Ag₂AlBO₄ [No. 82]
functional: r2SCAN
Raman shift of the strongest line: 919 1/cm
integrated intensity of the strongest Raman line as a percentage of the total: 29
scattering efficiency of the most intense Raman band: 46 ×10⁻⁹ per cm per sr
combined scattering efficiency of all Raman-active modes: 160 ×10⁻⁹ per cm per sr
isotropic average of the electronic dielectric tensor: 4.17

stannite-type Cu₂ZnSiSe₄
functional: r2SCAN
Raman shift of the strongest line: 211 1/cm
integrated intensity of the strongest Raman line as a percentage of the total: 62
scattering efficiency of the most intense Raman band: 9600 ×10⁻⁹ per cm per sr
combined scattering efficiency of all Raman-active modes: 16000 ×10⁻⁹ per cm per sr
isotropic average of the electronic dielectric tensor: 8.41